Computed values

r2SCAN with HSE06 band edges run on Ta3NaO8 (Ibam, #72), Mn_Ta defect, Wyckoff 8j, x = 0.24, y = 0.26, z = 0 finished: zero phonon line (hole capture at charge -2) = 2.54 eV, relaxation energy (hole capture at charge -2) = 0.96 eV, mean phonon energy (hole capture at charge -2) = 61 meV, lower bound on the Huang Rhys factor (hole capture at charge -2) = 15.7, classical barrier to nonradiative capture (hole capture at charge -2) = 0.65 eV, emission peak if radiative (hole capture at charge -2) = 1.58 eV
r2SCAN+rVV10 with HSE06 band edges run on ordered ZnTe0.25Se0.75 (P-43m, #215), Vac_Te defect (remark: further charges may be stable) finished: zero phonon line (hole capture at charge +1) = 1.40 eV, relaxation energy (hole capture at charge +1) = 1.06 eV, mean phonon energy (hole capture at charge +1) = 13 meV, lower bound on the Huang Rhys factor (hole capture at charge +1) = 80.8, classical barrier to nonradiative capture (hole capture at charge +1) = 0.03 eV
r2SCAN with HSE06 band edges run on Bi3Ga5O12 (Ia-3d), interstitial Ga (remark: further charges may be stable) finished: zero phonon line (hole capture at charge +1) = 2.61 eV, relaxation energy (hole capture at charge +1) = 1.08 eV, mean phonon energy (hole capture at charge +1) = 46 meV, classical barrier to nonradiative capture (hole capture at charge +1) = 0.55 eV, emission peak if radiative (hole capture at charge +1) = 1.53 eV, emission width at 300 K (hole capture at charge +1) = 0.62 eV
DD-RSH-CAM run on MgO (Fm-3m), interstitial C finished: zero phonon line (electron capture at charge +1) = 4.45 eV, relaxation energy (electron capture at charge +1) = 1.84 eV, emission peak if radiative (electron capture at charge +1) = 2.60 eV, emission width at 300 K (electron capture at charge +1) = 1.14 eV
r2SCAN with HSE06 band edges run on wurtzite-derived WZn3N4, Vac_W defect (remark: further charges may be stable) finished: zero phonon line (hole capture at charge +1) = 2.06 eV, relaxation energy (hole capture at charge +1) = 0.84 eV, mean phonon energy (hole capture at charge +1) = 81 meV, lower bound on the Huang Rhys factor (hole capture at charge +1) = 10.4, classical barrier to nonradiative capture (hole capture at charge +1) = 0.44 eV, emission peak if radiative (hole capture at charge +1) = 1.22 eV
r2SCAN with HSE06 band edges run on BaZn2As2O8 (P21/c, #14), Li_Zn defect, Wyckoff position 4e at (0.43, 0.08, 0.72) (remark: further charges may be stable) finished: zero phonon line (electron capture at charge 0) = 3.36 eV, relaxation energy (electron capture at charge 0) = 1.33 eV, mean phonon energy (electron capture at charge 0) = 61 meV, lower bound on the Huang Rhys factor (electron capture at charge 0) = 21.6, classical barrier to nonradiative capture (electron capture at charge 0) = 0.78 eV, emission peak if radiative (electron capture at charge 0) = 2.04 eV
r2SCAN with HSE06 band edges run on MgAg2GeO4 (I-4, #82), Al_Ge defect finished: zero phonon line (hole capture at charge -1) = 1.21 eV, relaxation energy (hole capture at charge -1) = 0.28 eV, emission peak if radiative (hole capture at charge -1) = 0.93 eV, emission width at 300 K (hole capture at charge -1) = 0.28 eV
r2SCAN+rVV10 with HSE06 band edges run on Ba2Ge2Te5 (Pna21, #33), F_Te defect, position 4a, x/a = 0.08, y/b = 0.7, z/c = 0.55 finished: zero phonon line (electron capture at charge 0) = 1.03 eV, relaxation energy (electron capture at charge 0) = 0.88 eV
r2SCAN with HSE06 band edges run on Al2Ga2As2O9 (Pbam, #55), Si_Ga defect finished: zero phonon line (hole capture at charge 0) = 3.33 eV, relaxation energy (hole capture at charge 0) = 1.70 eV, mean phonon energy (hole capture at charge 0) = 47 meV, lower bound on the Huang Rhys factor (hole capture at charge 0) = 36.3, classical barrier to nonradiative capture (hole capture at charge 0) = 0.39 eV, emission peak if radiative (hole capture at charge 0) = 1.63 eV
r2SCAN+rVV10 with HSE06 band edges run on C18H15CrNO3 (P-1, #2), Vac_N defect finished: zero phonon line (hole capture at charge -1) = 2.36 eV, relaxation energy (hole capture at charge -1) = 0.30 eV, mean phonon energy (hole capture at charge -1) = 145 meV, classical barrier to nonradiative capture (hole capture at charge -1) = 3.53 eV, emission peak if radiative (hole capture at charge -1) = 2.06 eV, emission width at 300 K (hole capture at charge -1) = 0.49 eV
DD-RSH-CAM run on anatase TiO2 (I41/amd, #141), Mg_i defect (remark: further charges may be stable) finished: zero phonon line (hole capture at charge +1) = 3.97 eV, relaxation energy (hole capture at charge +1) = 0.94 eV, mean phonon energy (hole capture at charge +1) = 94 meV, classical barrier to nonradiative capture (hole capture at charge +1) = 2.45 eV, emission peak if radiative (hole capture at charge +1) = 3.03 eV
r2SCAN with HSE06 band edges run on θ-Al2O3 (C2/m), Al vacancy, site 4i at 0.09 0 0.3 finished: zero phonon line (electron capture at charge -2) = 3.75 eV, relaxation energy (electron capture at charge -2) = 1.35 eV, mean phonon energy (electron capture at charge -2) = 77 meV, lower bound on the Huang Rhys factor (electron capture at charge -2) = 17.4, classical barrier to nonradiative capture (electron capture at charge -2) = 1.07 eV, emission peak if radiative (electron capture at charge -2) = 2.40 eV
r2SCAN with HSE06 band edges run on PbNaB5O9 (P21/c, #14), Be_B defect, Wyckoff position 4e at (0.33, 0.11, 0.73) finished: zero phonon line (electron capture at charge 0) = 4.85 eV, relaxation energy (electron capture at charge 0) = 1.35 eV, mean phonon energy (electron capture at charge 0) = 98 meV, classical barrier to nonradiative capture (electron capture at charge 0) = 2.26 eV, emission peak if radiative (electron capture at charge 0) = 3.50 eV, emission width at 300 K (electron capture at charge 0) = 0.88 eV
r2SCAN+rVV10 with HSE06 band edges run on 2H-MoS2, Mo_S defect (remark: The perfect crystal gains by a distortion that a defect or a carrier set off in another calculation, so it is probably unstable at 0 K, and these numbers are for the undistorted form) finished: zero phonon line (electron capture at charge +1) = 0.93 eV, relaxation energy (electron capture at charge +1) = 0.07 eV, emission peak if radiative (electron capture at charge +1) = 0.86 eV, emission width at 300 K (electron capture at charge +1) = 0.14 eV
r2SCAN+rVV10 with HSE06 band edges run on C10H8N6Se2Zn (Cmce, #64), S_N defect, 8f site at (0, 0.1, 0.86) finished: zero phonon line (hole capture at charge 0) = 1.51 eV, relaxation energy (hole capture at charge 0) = 1.01 eV, mean phonon energy (hole capture at charge 0) = 47 meV, classical barrier to nonradiative capture (hole capture at charge 0) = 0.06 eV
HSE06 run on 4H-SiC (P63mc), Be on Si's site, site 2b at 1/3 2/3 0.25 finished: zero phonon line (electron capture at charge -1) = 1.99 eV, relaxation energy (electron capture at charge -1) = 0.71 eV, mean phonon energy (electron capture at charge -1) = 70 meV, lower bound on the Huang Rhys factor (electron capture at charge -1) = 10.2, classical barrier to nonradiative capture (electron capture at charge -1) = 0.58 eV, emission peak if radiative (electron capture at charge -1) = 1.28 eV
r2SCAN+rVV10 with HSE06 band edges run on ReI3 (P21/m, #11), O_I defect, Wyckoff position 2e at (0.46, 0.25, 0.56) finished: zero phonon line (hole capture at charge -1) = 0.96 eV, relaxation energy (hole capture at charge -1) = 0.11 eV, mean phonon energy (hole capture at charge -1) = 47 meV, emission peak if radiative (hole capture at charge -1) = 0.85 eV, emission width at 300 K (hole capture at charge -1) = 0.20 eV
r2SCAN+rVV10 with HSE06 band edges run on Sc2TeS2 (Immm, #71), Vac_S defect (remark: further charges may be stable) finished: zero phonon line (hole capture at charge +1) = 0.86 eV, relaxation energy (hole capture at charge +1) = 0.51 eV, mean phonon energy (hole capture at charge +1) = 27 meV, lower bound on the Huang Rhys factor (hole capture at charge +1) = 19.0, classical barrier to nonradiative capture (hole capture at charge +1) = 0.06 eV
r2SCAN with HSE06 band edges run on Y4Si2O7S3 (I41/amd), Mg on Y's site, site 16h at 0 0.01 0.34 (remark: further charges may be stable) finished: zero phonon line (electron capture at charge 0) = 2.60 eV, relaxation energy (electron capture at charge 0) = 0.79 eV, mean phonon energy (electron capture at charge 0) = 58 meV, classical barrier to nonradiative capture (electron capture at charge 0) = 1.05 eV, emission peak if radiative (electron capture at charge 0) = 1.82 eV, emission width at 300 K (electron capture at charge 0) = 0.56 eV
r2SCAN with HSE06 band edges run on BaSr2MgSi2O8 (P-3m1), O vacancy, site 6i at 0.18 0.82 0.68 (remark: further charges may be stable) finished: zero phonon line (electron capture at charge +1) = 3.50 eV, relaxation energy (electron capture at charge +1) = 1.45 eV, mean phonon energy (electron capture at charge +1) = 68 meV, lower bound on the Huang Rhys factor (electron capture at charge +1) = 21.3, classical barrier to nonradiative capture (electron capture at charge +1) = 0.72 eV, emission peak if radiative (electron capture at charge +1) = 2.05 eV
r2SCAN with HSE06 band edges run on V2ZrCaO8 (I-4m2, #119), Cr_Zr defect finished: zero phonon line (electron capture at charge 0) = 2.10 eV, relaxation energy (electron capture at charge 0) = 1.17 eV, mean phonon energy (electron capture at charge 0) = 65 meV, lower bound on the Huang Rhys factor (electron capture at charge 0) = 17.9, classical barrier to nonradiative capture (electron capture at charge 0) = 0.19 eV, emission peak if radiative (electron capture at charge 0) = 0.93 eV
HSE06 run on SrY2O4 (Pnma), Sr on Y's site, site 4c at 0.08 0.25 0.39 (remark: further charges may be stable) finished: zero phonon line (electron capture at charge 0) = 4.71 eV, relaxation energy (electron capture at charge 0) = 1.04 eV, mean phonon energy (electron capture at charge 0) = 49 meV, lower bound on the Huang Rhys factor (electron capture at charge 0) = 21.0, classical barrier to nonradiative capture (electron capture at charge 0) = 3.25 eV, emission peak if radiative (electron capture at charge 0) = 3.67 eV
r2SCAN with HSE06 band edges run on Pb2ZrTiO6 (R3m), S on O's site, site 9b at 0.17 0.83 0.29 (remark: further charges may be stable) finished: zero phonon line (electron capture at charge +4) = 2.56 eV, relaxation energy (electron capture at charge +4) = 0.75 eV, mean phonon energy (electron capture at charge +4) = 48 meV, lower bound on the Huang Rhys factor (electron capture at charge +4) = 15.7, classical barrier to nonradiative capture (electron capture at charge +4) = 1.08 eV, emission peak if radiative (electron capture at charge +4) = 1.80 eV
r2SCAN+rVV10 with HSE06 band edges run on C4H5AgN2 (P21/c), H vacancy, site 4e at 0.16 0.48 0.11 finished: zero phonon line (hole capture at charge -1) = 3.27 eV, relaxation energy (hole capture at charge -1) = 0.33 eV, mean phonon energy (hole capture at charge -1) = 91 meV, classical barrier to nonradiative capture (hole capture at charge -1) = 6.59 eV, emission peak if radiative (hole capture at charge -1) = 2.94 eV, emission width at 300 K (hole capture at charge -1) = 0.42 eV